At the r²SCAN level, RbKRe2O8 (C2/m) shows a nearest neighbours (Re–O) of 1.73 Å, a nearest neighbours (K–O) of 2.70 Å and a nearest neighbours (Rb–O) of 3.00 Å.
According to HSE, Sr2NiCuSb2 (P-6m2) has a bulk modulus of 55 GPa.
At the r²SCAN level, CsMnTc2O8 (C2/m) shows a calculated band gap of 0.00 eV.
According to r²SCAN, the (100) surface of Y2RhSn (P21/m) (17.4 Å film) has a work function of 3.82 eV.
At the r2SCAN+rVV10 level, C3H5KN4O3S (P21/c) shows a calculated least direct gap of 4.53 eV.
At the GGA-PBEsol level, CdHg2Te3 (F222) shows a calculated band gap of 0.00 eV.
According to r²SCAN, Al3BN2Sb2 (Cm) has a mean distance from the Sb site to its first shell of neighbours of 2.458 Å.
According to r²SCAN, Pd6ScO8 (Fm-3m) has a reflectance (450 nm) of 29 %, a reflectance (550 nm) of 34 %, a reflectance (633 nm) of 33 % and a reflectance (650 nm) of 32 %.
At the r²SCAN level, FrRb2TaO4 (I-42m) (+1% (001) biaxial strain) shows a lowest optical phonon at the zone centre (negative if imaginary) of 10.41 cm⁻¹, a mean electronic relative permittivity of 2.703, a long-wavelength refractive index (mean over directions) of 1.644 and a birefringence (extraordinary less ordinary index) of 0.002.
At the TM level, TiVB2 (Amm2) shows a formation energy of -0.92 eV/atom.
At the HSE level, Nb on Mo's site next to O on S's site in 2H-MoS2 (P63/mmc) shows a binding energy (positive if they attract) (Nb_Mo(-1) + O_S(0) → Nb_Mo–O_S(-1)) of 0.24 eV.
At the r²SCAN level, AuSc4Se2S (P2/m) shows a reflectance (450 nm) of 35 %, a reflectance (550 nm) of 45 %, a reflectance (633 nm) of 45 % and a reflectance (650 nm) of 45 %.
According to r²SCAN, the (110) surface of Gd2Ti2O7 (Fd-3m) (ending in half a plane of GdTi over 2 O) has a moment within spheres of topmost atoms (Gd) of 6.80 μB.
At the r2SCAN+rVV10 level, K4HgSb2 (R-3m) shows an energy above hull of 0.0 meV/atom, a cohesive energy of 1.98 eV/atom, a density of 3.28 g/cm³ and a formation energy with spin-orbit coupling of -0.556 eV/atom.
According to r²SCAN, Y4Rh2Cu (R-3m) has a colour CIELAB (L*) of 73, a colour CIELAB (a*) of 6, a colour CIELAB (b*) of 7 and a colour CIELAB (C*) of 10.
At the r²SCAN level, CaBi2F8 (C2/m) shows a formation energy of -2.98 eV/atom.